DFT results

formula; space group; experimental value; method; result
FeAu3O6 (iron gold oxide); C2/m, #12; -; r2SCAN+U; average spin moment ms per Fe site including the moments it induces 5 μ_B
MgZnSe2 (magnesium zinc selenide); Pmn2_1, #31; -; PET-OMat-S+D3(BJ) (machine-learned potential); volume per atom 24.4 Å³/atom
As1 Te4 Y5; I4/mmm, #139; -; r2SCAN+rVV10; "plasma energy 3.72 eV; root mean square (RMS) electron velocity on the Fermi surface 6.08 ×10⁵ m/s; product of electrical resistivity ρ and carrier mean free path λ 22.3 ×10⁻¹⁶ Ω m²; minimum plasma frequency 1.55 eV; ħω_p (max) 4.42 eV; figure of merit ρλ along the optimal transport axis 16.1 ×10⁻¹⁶ Ω m²"
rutile manganese difluoride; P4_2/mnm, #136; band gap 9.0 eV (rutile); HSE; calculated E_gap 4.81 eV